DFT-r2SCAN predicts that lanthanum oxyselenide (P-3m1) (at T = 600 K) has a κL,a of 5.0 W/(m·K), a lattice thermal conductivity along [010] of 5.0 W/(m·K) and a lattice thermal conductivity along [001] of 4.1 W/(m·K).

r²SCAN+rVV10 predicts that TlPbI2Cl (Cmcm) has a volume per atom of 37.0 Å³ per atom.

r²SCAN+rVV10 with HSE06 band edges predicts that indium incorporated on the cadmium sublattice (In_Cd) in MgCdSe2 (P-4m2) (under the most favorable growth conditions for the defect) (remark: further charges may be stable) has a defect formation energy E^f for a mid-gap Fermi level of -0.27 eV.

r²SCAN+rVV10 gives potassium phthalimide (P21/c) a volume per atom of 11.2 Å³ per atom.

MS-PBEl predicts that Mn2CoGa (F-43m) (+0.8% (111) biaxial strain) has an electronic density of states near the Fermi level (within about 0.2 eV) of 0.257 states/eV per atom, a ⟨vF⟩ of 6.526 10⁵ m/s, a spin polarization near the Fermi level of 88.22 %, a max. atomic spin moment ms of 3.586 μ_B, an energy difference ΔE with respect to the unstrained lattice of 1.454 meV/atom and an avg. in-plane stress (+ = tension) of 2.657 GPa.

DFT-r2SCAN gives CaCoZn (Cm) a 3d-projected local density of states at the Fermi level per eV per calcium atom of 0.24, a 3d-projected local density of states at the Fermi level per eV per cobalt atom of 0.25 and a 3d-projected local density of states at the Fermi level per eV per zinc atom of 0.006.

DFT-r2SCAN predicts that Na4TbY3S8 (R-3m) has a mn* parallel to the (001) plane of 0.51 mₑ and a me*[001] of 0.73 mₑ.

r²SCAN+rVV10 gives NdYb3S6 (P21/m) (at T = 600 K) a cubic anharmonicity of the forces at classical thermal amplitudes as a percentage of the harmonic term of 28, a percentage of the inverse lifetime of heat-carrying phonons due to four-phonon collisions of 10 and a Wigner coherence term as a percentage of total κL of 11.

DFT-r2SCAN gives VPd6Hg (P4/mmm) a plasma energy ħω_p of 3.25 eV, an rms electron group velocity at EF of 3.06 ×10⁵ m/s, a ρ·λ of 16.5 ×10⁻¹⁶ Ω m², a ħω_p,min of 2.33 eV, a Drude plasma energy (maximum over directions) of 3.63 eV and a resistivity × MFP along the best axis of 14.1 ×10⁻¹⁶ Ω m².

r²SCAN+rVV10 with HSE06 band edges predicts that P63mc AlN(0001)B on P63mc ZnO(0001)A, fit 3 (remark: this method missed its lab check) has a CBO (AlN − ZnO) of 2.42 eV. Experimentally, the interface of AlN with ZnO has a conduction band offset of 3.3 eV (AlN's edge is the higher, film, ZnO grown by plasma-enhanced MBE, XPS).

DFT-r2SCAN predicts that Mn3Al5 (I4/mmm) has an E_f of -0.28 eV atom⁻¹.

r²SCAN+U+rVV10 predicts that LiTlFe2I8 (C2/m) has an E_above_hull of 85 meV/atom, a density of 4.69 g/cc and a ΔEf with SOC of -0.463 eV atom⁻¹.

r²SCAN+rVV10 predicts that Bi2GaS4Cl (C2/m) has an E_above_hull of 36 meV/atom, a cohesive energy per atom of 3.39 eV atom⁻¹, a density of 5.99 g/cc and a ΔEf with SOC of -0.593 eV atom⁻¹.

r²SCAN+rVV10 predicts that CuAu-ordered InGaSb2 has a net magnetization of 0.00 μ_B/atom.

r²SCAN+rVV10 predicts that Ni2Si(001) deposited on Hf2Te(001) has a work of separation W_sep of 2.12 J m⁻², a shortest nearest-neighbor distance across the interface of 2.55 Å and a work function of Ni2Si minus that of Hf2Te of 1.30 eV.

revTPSS predicts that Ba2CuH6 (I4/mmm) has an electronic density of states near the Fermi level (within about 0.4 eV) of 0.139 states/eV per atom.

HSE06, as a correction to r²SCAN+rVV10 gives the (0001) surface of CaBi2Se4 (R-3m) a surface HSE06 ionization potential of 5.87 eV and a surface electron affinity χ calculated with HSE06 of 4.70 eV.

DFT-HSE06 gives Cr5SnSe8 (Cm) a calculated bandgap energy of 0.00 eV.

r²SCAN+rVV10 predicts that Ca6S5 (C2/m) (at 600 K) has a phonon frequency at which cumulative κ_lat reaches 50% of the total of 82 cm^-1 and a phonon frequency at which cumulative κ_lat reaches 90% of the total of 180 cm^-1.

r²SCAN with spin–orbit coupling gives VRh5Zn4 (P4/mmm) a m_orb(V) for M ∥ c of 0.013 μ_B and an orbital magnetic moment of vanadium with spins along the a axis of 0.006 μ_B.

DFT-r2SCAN gives La3NiInS7 (P63) (at T = 600 K) a wavenumber below which modes carry 50% of the heat in a polycrystal with 100 nm grains of 34 cm^-1 and a wavenumber below which modes carry 90% of the heat in a polycrystal with 100 nm grains of 95 cm^-1.

r²SCAN+DMFT at 600 K predicts that ZnFeO2 (Fdd2) (double counting: following, kelvin: 600) has a magnetic-ion contribution to the states at the poorer edge of the DMFT gap (0 if there is no gap or a wide band sets it) of 0.00 %.

DFT-r2SCAN gives Nb5Ir7 (Pmm2) an average atomic basin volume of niobium from Bader analysis of 12.4 Å³ and an average atomic basin volume of iridium from Bader analysis of 17.8 Å³.

r²SCAN with spin–orbit coupling predicts that BaAg2Se2 (I41/amd) has a r2SCAN+SOC band gap of 2.19 eV.